formula; space group; functional; remark; net moment [μB/atom]
MoV₃CrScO₉; P3̄, #147; HSE06; -; 0.00
MnMgF₅; P1̄, #2; r2SCAN+U; -; 0.00
Bi2Ge2S5; P-3m1; optB86b-vdW; -; 0.00
VAg2As2; C2/m; r2SCAN+rVV10; the magnetic order is undecided; 0.00
Tb₁₉As₇Se₁₈; Cm, #8; r2SCAN+rVV10; 4f moments left out; 0.00
BiGeC₂NH₈S₄; P2₁, #4; r2SCAN+rVV10; -; 0.00
Rb3Mn2Br8; R-3m; r2SCAN+U+rVV10; -; 0.69
OsCu₃Cl₈; C222, #21; r2SCAN; -; 0.25